Simulation summary

Calculations on Cr2MnPt9 (P4/mmm, #123) with r2SCAN meta-GGA yield a Cr 3d partial density of states at the Fermi level per eV per Cr atom of 1.13, a Mn 3d partial density of states at the Fermi level per eV per Mn atom of 0.18 and a Pt 5d partial density of states at the Fermi level per eV per Pt atom of 0.92.
With r2SCAN meta-GGA, we obtain for BaRhIn (P2_1/c, #14) a Ba 5d partial density of states at the Fermi level per eV per Ba atom of 0.33, a Rh 4d partial density of states at the Fermi level per eV per Rh atom of 0.44, an In 5s partial density of states at the Fermi level per eV per In atom of 0.037 and an In 5p partial density of states at the Fermi level per eV per In atom of 0.56.
With r2SCAN meta-GGA, we obtain for ScIrAl2 (Cmcm) a Sc 3d partial density of states at the Fermi level per eV per Sc atom of 0.82, an Ir 5d partial density of states at the Fermi level per eV per Ir atom of 0.36 and an Al 3p partial density of states at the Fermi level per eV per Al atom of 0.40.
Calculations on Y3Ag2Zn (P4/mmm) with r2SCAN meta-GGA yield an Y 4d partial density of states at the Fermi level per eV per Y atom of 0.86, an Ag 4d partial density of states at the Fermi level per eV per Ag atom of 0.049 and a Zn 3d partial density of states at the Fermi level per eV per Zn atom of 0.017.
Calculations on ScZrFeIr (F-43m, #216) with r2SCAN meta-GGA yield a Sc 3d partial density of states at the Fermi level per eV per Sc atom of 0.17, a Zr 4d partial density of states at the Fermi level per eV per Zr atom of 0.24, a Fe 3d partial density of states at the Fermi level per eV per Fe atom of 0.45 and an Ir 5d partial density of states at the Fermi level per eV per Ir atom of 0.16.
With r2SCAN meta-GGA, we obtain for YTiIr2Ga (I-4m2, #119) an Y 4d partial density of states at the Fermi level per eV per Y atom of 0.56, a Ti 3d partial density of states at the Fermi level per eV per Ti atom of 0.88, an Ir 5d partial density of states at the Fermi level per eV per Ir atom of 0.33, a Ga 4s partial density of states at the Fermi level per eV per Ga atom of 0.054 and a Ga 4p partial density of states at the Fermi level per eV per Ga atom of 0.46.
Calculations on Ta3Se4 (C2/m, #12) with r2SCAN meta-GGA yield a Ta 5d partial density of states at the Fermi level per eV per Ta atom of 0.79 and a Se 4p partial density of states at the Fermi level per eV per Se atom of 0.11.
With r2SCAN meta-GGA, we obtain for HfNbGe (Pnma, #62) a Hf 5d partial density of states at the Fermi level per eV per Hf atom of 0.52, a Nb 4d partial density of states at the Fermi level per eV per Nb atom of 0.65, a Ge 4s partial density of states at the Fermi level per eV per Ge atom of 0.009 and a Ge 4p partial density of states at the Fermi level per eV per Ge atom of 0.12.
With r2SCAN meta-GGA, we obtain for Ni2PdPt8 (C2/m, #12) a Ni 3d partial density of states at the Fermi level per eV per Ni atom of 0.80, a Pd 4d partial density of states at the Fermi level per eV per Pd atom of 0.82 and a Pt 5d partial density of states at the Fermi level per eV per Pt atom of 0.92.
With r2SCAN meta-GGA, we obtain for Ti4V2Ga3 (C2/m, #12) a Ti 3d partial density of states at the Fermi level per eV per Ti atom of 0.98, a V 3d partial density of states at the Fermi level per eV per V atom of 0.83, a Ga 4s partial density of states at the Fermi level per eV per Ga atom of 0.015 and a Ga 4p partial density of states at the Fermi level per eV per Ga atom of 0.14.
Calculations on Ag2Au2Zn (Cmc2_1, #36) with r2SCAN meta-GGA yield an Ag 4d partial density of states at the Fermi level per eV per Ag atom of 0.040, an Au 5d partial density of states at the Fermi level per eV per Au atom of 0.056 and a Zn 3d partial density of states at the Fermi level per eV per Zn atom of 0.004.
With r2SCAN+rVV10, we obtain for LaYRu (I4mm) a La 5d partial density of states at the Fermi level per eV per La atom of 0.49, a La 4f partial density of states at the Fermi level per eV per La atom of 0.054, an Y 4d partial density of states at the Fermi level per eV per Y atom of 0.32 and a Ru 4d partial density of states at the Fermi level per eV per Ru atom of 0.30.
Calculations on HfTa4Nb (P-3m1, #164) with r2SCAN meta-GGA yield a Hf 5d partial density of states at the Fermi level per eV per Hf atom of 1.14, a Ta 5d partial density of states at the Fermi level per eV per Ta atom of 1.15 and a Nb 4d partial density of states at the Fermi level per eV per Nb atom of 1.14.
Calculations on ZrAgAl (Cmcm, #63) with r2SCAN meta-GGA yield a Zr 4d partial density of states at the Fermi level per eV per Zr atom of 0.91, an Ag 4d partial density of states at the Fermi level per eV per Ag atom of 0.046 and an Al 3p partial density of states at the Fermi level per eV per Al atom of 0.13.
Calculations on IrNb4Se10 (P-1, #2) with r2SCAN+rVV10 yield an Ir 5d partial density of states at the Fermi level per eV per Ir atom of 0.33, a Nb 4d partial density of states at the Fermi level per eV per Nb atom of 0.88 and a Se 4p partial density of states at the Fermi level per eV per Se atom of 0.13.
With r2SCAN meta-GGA, we obtain for YCo4As2 (P4_2/mnm, #136) an Y 4d partial density of states at the Fermi level per eV per Y atom of 0.22, a Co 3d partial density of states at the Fermi level per eV per Co atom of 0.88, an As 4s partial density of states at the Fermi level per eV per As atom of 0.013 and an As 4p partial density of states at the Fermi level per eV per As atom of 0.22.
With r2SCAN meta-GGA, we obtain for MgHf6In (P4/mmm, #123) a Hf 5d partial density of states at the Fermi level per eV per Hf atom of 1.00, an In 5s partial density of states at the Fermi level per eV per In atom of 0.015 and an In 5p partial density of states at the Fermi level per eV per In atom of 0.17.
Calculations on HfTiNiRh (F-43m, #216) with r2SCAN meta-GGA yield a Hf 5d partial density of states at the Fermi level per eV per Hf atom of 0.74, a Ti 3d partial density of states at the Fermi level per eV per Ti atom of 1.53, a Ni 3d partial density of states at the Fermi level per eV per Ni atom of 0.72 and a Rh 4d partial density of states at the Fermi level per eV per Rh atom of 0.49.
With r2SCAN meta-GGA, we obtain for PdGe12Si16P3 (P1, #1) a Pd 4d partial density of states at the Fermi level per eV per Pd atom of 0.41, a Ge 4s partial density of states at the Fermi level per eV per Ge atom of 0.028, a Ge 4p partial density of states at the Fermi level per eV per Ge atom of 0.076, a Si 3p partial density of states at the Fermi level per eV per Si atom of 0.091 and a P 3p partial density of states at the Fermi level per eV per P atom of 0.053.
Calculations on YZrBi (I4/mmm, #139) with r2SCAN+rVV10 yield an Y 4d partial density of states at the Fermi level per eV per Y atom of 1.06, a Zr 4d partial density of states at the Fermi level per eV per Zr atom of 0.99, a Bi 6s partial density of states at the Fermi level per eV per Bi atom of 0.008 and a Bi 6p partial density of states at the Fermi level per eV per Bi atom of 0.077.
Calculations on Y2HfPt3Si4 (P-4m2) with r2SCAN meta-GGA yield an Y 4d partial density of states at the Fermi level per eV per Y atom of 0.40, a Hf 5d partial density of states at the Fermi level per eV per Hf atom of 0.80, a Pt 5d partial density of states at the Fermi level per eV per Pt atom of 0.18 and a Si 3p partial density of states at the Fermi level per eV per Si atom of 0.19.
With r2SCAN meta-GGA, we obtain for Ba2NiSn6 (P-3m1) a Ba 5d partial density of states at the Fermi level per eV per Ba atom of 0.22, a Ni 3d partial density of states at the Fermi level per eV per Ni atom of 0.40, a Sn 5s partial density of states at the Fermi level per eV per Sn atom of 0.057 and a Sn 5p partial density of states at the Fermi level per eV per Sn atom of 0.35.
With r2SCAN meta-GGA, we obtain for Sc5Mg2Pd2In (P4/mbm, #127) a Sc 3d partial density of states at the Fermi level per eV per Sc atom of 1.03, a Pd 4d partial density of states at the Fermi level per eV per Pd atom of 0.055, an In 5s partial density of states at the Fermi level per eV per In atom of 0.009 and an In 5p partial density of states at the Fermi level per eV per In atom of 0.35.
Calculations on K3LiAuO4 (C2/c) with r2SCAN meta-GGA yield an Au 5d partial density of states at the Fermi level per eV per Au atom of 1.26 and an O 2p partial density of states at the Fermi level per eV per O atom of 1.41.